DFT (r2SCAN) predicts that YRhIrGe2 (space group I-4m2) has an electrons per atom (filled shells, Ge 4s) of 1.3, a band centre from the Fermi level (filled shells, Ge 4s) of -10.00 eV, an electrons per atom (filled shells, Ge 4p) of 2.9 and a band centre from the Fermi level (filled shells, Ge 4p) of -4.35 eV.

r2SCAN+rVV10 gives K8Sb2Te (space group Immm) an electrons per atom (filled shells, K 3p) of 6.0, a band centre from the valence band top (filled shells, K 3p) of -14.90 eV, an electrons per atom (filled shells, Sb 5s) of 1.8, a band centre from the valence band top (filled shells, Sb 5s) of -7.27 eV, an electrons per atom (filled shells, Sb 5p) of 4.8 and a band centre from the valence band top (filled shells, Sb 5p) of -0.38 eV.

DFT (r2SCAN) gives ordered Ti2In2.5Al0.5 (space group P4/m, tetragonal) an electrons per atom (filled shells, Al 3p) of 2.4 and a band centre from the Fermi level (filled shells, Al 3p) of -3.28 eV.

DFT (r2SCAN) predicts that LiNiGa (space group P63/mmc) has an electrons per atom (filled shells, Ni 3d) of 8.9, a band centre from the Fermi level (filled shells, Ni 3d) of -1.81 eV, an electrons per atom (filled shells, Ga 4s) of 1.3, a band centre from the Fermi level (filled shells, Ga 4s) of -6.72 eV, an electrons per atom (filled shells, Ga 4p) of 2.6 and a band centre from the Fermi level (filled shells, Ga 4p) of -2.95 eV.

DFT (r2SCAN) gives Pd7In (space group I4/mmm) an electrons per atom (filled shells, Pd 4d) of 9.3, a band centre from the Fermi level (filled shells, Pd 4d) of -2.47 eV, an electrons per atom (filled shells, In 5s) of 1.1, a band centre from the Fermi level (filled shells, In 5s) of -6.34 eV, an electrons per atom (filled shells, In 5p) of 1.9 and a band centre from the Fermi level (filled shells, In 5p) of -3.71 eV.

DFT (r2SCAN) predicts that Sr2Pd2Pb (space group C2/c, monoclinic) has an electrons per atom (filled shells, Pd 4d) of 9.6, a band centre from the Fermi level (filled shells, Pd 4d) of -2.81 eV, an electrons per atom (filled shells, Pb 6s) of 1.7, a band centre from the Fermi level (filled shells, Pb 6s) of -8.86 eV, an electrons per atom (filled shells, Pb 6p) of 3.4 and a band centre from the Fermi level (filled shells, Pb 6p) of -2.25 eV.

DFT (r2SCAN) predicts that Sc4AuC2P (space group P-6m2) has an electrons per atom (filled shells, Sc 3d) of 1.7, an electrons per atom (filled shells, Au 5d) of 9.7, a band centre from the Fermi level (filled shells, Au 5d) of -5.03 eV, an electrons per atom (filled shells, C 2p) of 3.5, a band centre from the Fermi level (filled shells, C 2p) of -2.04 eV and an electrons per atom (filled shells, P 3p) of 4.0.

DFT (r2SCAN) predicts that LaYNiPt (space group Amm2) has an electrons per atom (filled shells, Ni 3d) of 8.9, a band centre from the Fermi level (filled shells, Ni 3d) of -1.61 eV, an electrons per atom (filled shells, Pt 5d) of 9.0 and a band centre from the Fermi level (filled shells, Pt 5d) of -3.64 eV.

DFT (r2SCAN) gives SrFeRuAs2 (space group I-4m2, tetragonal) an electrons per atom (filled shells, As 4p) of 4.0 and a band centre from the Fermi level (filled shells, As 4p) of -4.00 eV.

DFT (r2SCAN) predicts that RbSbBrF3 (space group P-1, triclinic) has an electrons per atom (filled shells, Br 4p) of 5.6, a band centre from the valence band top (filled shells, Br 4p) of -0.87 eV, an electrons per atom (filled shells, F 2p) of 5.6 and a band centre from the valence band top (filled shells, F 2p) of -4.00 eV.

DFT (r2SCAN) gives LiPtRhO4 (space group Imma) an electrons per atom (filled shells, Pt 5d) of 7.7, a band centre from the valence band top (filled shells, Pt 5d) of -4.26 eV, an electrons per atom (filled shells, Rh 4d) of 7.3, a band centre from the valence band top (filled shells, Rh 4d) of -2.14 eV, an electrons per atom (filled shells, O 2p) of 4.9 and a band centre from the valence band top (filled shells, O 2p) of -4.60 eV.

r2SCAN+rVV10 gives Rb2Y2SnS6 (space group C2/m, monoclinic) an electrons per atom (filled shells, S 3p) of 4.9 and a band centre from the valence band top (filled shells, S 3p) of -1.37 eV.

DFT (r2SCAN) gives Sc2NiIr (space group P4/mmm, tetragonal) an electrons per atom (filled shells, Sc 3d) of 1.9, a band centre from the Fermi level (filled shells, Sc 3d) of -2.63 eV, an electrons per atom (filled shells, Ni 3d) of 8.9, a band centre from the Fermi level (filled shells, Ni 3d) of -2.06 eV, an electrons per atom (filled shells, Ir 5d) of 8.1 and a band centre from the Fermi level (filled shells, Ir 5d) of -3.16 eV.

DFT (r2SCAN) predicts that durangite (NaAl(AsO4)F) has an electrons per atom (filled shells, O 2p) of 5.1, a band centre from the valence band top (filled shells, O 2p) of -2.29 eV, an electrons per atom (filled shells, F 2p) of 5.7 and a band centre from the valence band top (filled shells, F 2p) of -4.46 eV.

DFT (r2SCAN) gives VFeB4 (space group P6/mmm, hexagonal) an electrons per atom (filled shells, V 3d) of 3.9, a band centre from the Fermi level (filled shells, V 3d) of -3.46 eV, an electrons per atom (filled shells, Fe 3d) of 6.7, a band centre from the Fermi level (filled shells, Fe 3d) of -3.09 eV, an electrons per atom (filled shells, B 2p) of 2.6 and a band centre from the Fermi level (filled shells, B 2p) of -6.29 eV.

r2SCAN+rVV10 gives In3SiF7 (space group Cm) an electrons per atom (filled shells, F 2p) of 5.6 and a band centre from the valence band top (filled shells, F 2p) of -5.37 eV.

DFT (r2SCAN) predicts that Sr3Pd4Sn4 (space group Immm, orthorhombic) has an electrons per atom (filled shells, Pd 4d) of 9.5, a band centre from the Fermi level (filled shells, Pd 4d) of -3.01 eV, an electrons per atom (filled shells, Sn 5s) of 1.5, a band centre from the Fermi level (filled shells, Sn 5s) of -7.45 eV, an electrons per atom (filled shells, Sn 5p) of 3.1 and a band centre from the Fermi level (filled shells, Sn 5p) of -2.33 eV.

DFT (r2SCAN) predicts that RbCoH4 (space group C2/m, monoclinic) has an electrons per atom (filled shells, Rb 4p) of 6.0, a band centre from the valence band top (filled shells, Rb 4p) of -11.97 eV, an electrons per atom (filled shells, Co 3d) of 7.9, a band centre from the valence band top (filled shells, Co 3d) of -1.92 eV, an electrons per atom (filled shells, H 1s) of 1.3 and a band centre from the valence band top (filled shells, H 1s) of -4.32 eV.

DFT (r2SCAN) predicts that IrPdZn6 (space group Pmm2, orthorhombic) has an electrons per atom (filled shells, Ir 5d) of 8.6, a band centre from the Fermi level (filled shells, Ir 5d) of -2.72 eV, an electrons per atom (filled shells, Pd 4d) of 9.6, a band centre from the Fermi level (filled shells, Pd 4d) of -3.57 eV, an electrons per atom (filled shells, Zn 3d) of 10 and a band centre from the Fermi level (filled shells, Zn 3d) of -7.69 eV.

r2SCAN+rVV10 gives C17H13ClFNO3 (space group P-1, triclinic) an electrons per atom (filled shells, C 2p) of 2.7, a band centre from the valence band top (filled shells, C 2p) of -5.18 eV, an electrons per atom (filled shells, H 1s) of 0.7, a band centre from the valence band top (filled shells, H 1s) of -5.59 eV, an electrons per atom (filled shells, O 2p) of 4.5 and a band centre from the valence band top (filled shells, O 2p) of -4.27 eV.

DFT (r2SCAN) gives HfZr2Ni4As4 (space group Pm) an electrons per atom (filled shells, As 4s) of 1.5, a band centre from the Fermi level (filled shells, As 4s) of -12.26 eV, an electrons per atom (filled shells, As 4p) of 3.8 and a band centre from the Fermi level (filled shells, As 4p) of -4.46 eV.

DFT (r2SCAN) predicts that La2Ir3Ga5 (space group Ibam, orthorhombic) has an electrons per atom (filled shells, Ga 4s) of 1.1, a band centre from the Fermi level (filled shells, Ga 4s) of -6.67 eV, an electrons per atom (filled shells, Ga 4p) of 2.1 and a band centre from the Fermi level (filled shells, Ga 4p) of -3.28 eV.

DFT (r2SCAN) gives Hf6CoSb2 (space group P-62m, hexagonal) an electrons per atom (filled shells, Hf 5d) of 3.1, a band centre from the Fermi level (filled shells, Hf 5d) of -1.96 eV, an electrons per atom (filled shells, Co 3d) of 7.8, a band centre from the Fermi level (filled shells, Co 3d) of -2.01 eV, an electrons per atom (filled shells, Sb 5s) of 1.4 and a band centre from the Fermi level (filled shells, Sb 5s) of -10.58 eV.

DFT (r2SCAN) predicts that CaAg2Au4Sn (space group R-3m, rhombohedral) has an electrons per atom (filled shells, Ag 4d) of 9.9, a band centre from the Fermi level (filled shells, Ag 4d) of -4.69 eV, an electrons per atom (filled shells, Au 5d) of 9.8, a band centre from the Fermi level (filled shells, Au 5d) of -4.60 eV, an electrons per atom (filled shells, Sn 5s) of 1.7 and a band centre from the Fermi level (filled shells, Sn 5s) of -7.30 eV.

DFT (r2SCAN) predicts that Ba2Ag3Zn2 (space group C2/m, monoclinic) has an electrons per atom (filled shells, Ba 5p) of 6.0, a band centre from the Fermi level (filled shells, Ba 5p) of -14.09 eV, an electrons per atom (filled shells, Ag 4d) of 9.9, a band centre from the Fermi level (filled shells, Ag 4d) of -4.91 eV, an electrons per atom (filled shells, Zn 3d) of 10 and a band centre from the Fermi level (filled shells, Zn 3d) of -7.49 eV.

DFT (r2SCAN) predicts that EuAgTiO4 (space group Pbcm, orthorhombic) has an electrons per atom (filled shells, Ti 3d) of 2.0, a band centre from the Fermi level (filled shells, Ti 3d) of -4.14 eV, an electrons per atom (filled shells, O 2p) of 4.9 and a band centre from the Fermi level (filled shells, O 2p) of -2.97 eV.

DFT (r2SCAN) predicts that YAuGa3 (space group I4mm, tetragonal) has an electrons per atom (filled shells, Y 4d) of 2.0, a band centre from the Fermi level (filled shells, Y 4d) of -2.67 eV, an electrons per atom (filled shells, Au 5d) of 9.5, a band centre from the Fermi level (filled shells, Au 5d) of -5.73 eV, an electrons per atom (filled shells, Ga 4s) of 1.1 and a band centre from the Fermi level (filled shells, Ga 4s) of -7.07 eV.

DFT (r2SCAN) gives ZnSnP2O7 (space group P-1, triclinic) an electrons per atom (filled shells, Zn 3d) of 9.9, a band centre from the valence band top (filled shells, Zn 3d) of -5.43 eV, an electrons per atom (filled shells, Sn 5s) of 1.7, a band centre from the valence band top (filled shells, Sn 5s) of -3.48 eV, an electrons per atom (filled shells, Sn 5p) of 1.1 and a band centre from the valence band top (filled shells, Sn 5p) of -4.02 eV.

DFT (r2SCAN) predicts that Mg3In4Sn2 (space group C2/c, monoclinic) has an electrons per atom (filled shells, Sn 5p) of 2.9 and a band centre from the Fermi level (filled shells, Sn 5p) of -3.00 eV.

DFT (r2SCAN) gives Y3Ni2B2N3 (space group I4/mmm, tetragonal) an electrons per atom (filled shells, N 2p) of 4.1 and a band centre from the Fermi level (filled shells, N 2p) of -4.10 eV.

r2SCAN+U predicts that lammerite (Cu3(AsO4)2) has an electrons per atom (filled shells, Cu 3d) of 9.2, a band centre from the valence band top (filled shells, Cu 3d) of -3.16 eV, an electrons per atom (filled shells, As 4s) of 0.5, a band centre from the valence band top (filled shells, As 4s) of -8.93 eV, an electrons per atom (filled shells, As 4p) of 1.2 and a band centre from the valence band top (filled shells, As 4p) of -5.07 eV.

DFT (r2SCAN) gives α-U2N3 an electrons per atom (filled shells, U 6d) of 1.7, a band centre from the Fermi level (filled shells, U 6d) of -4.06 eV, an electrons per atom (filled shells, U 5f) of 2.7, a band centre from the Fermi level (filled shells, U 5f) of -1.57 eV, an electrons per atom (filled shells, N 2p) of 3.7 and a band centre from the Fermi level (filled shells, N 2p) of -3.57 eV.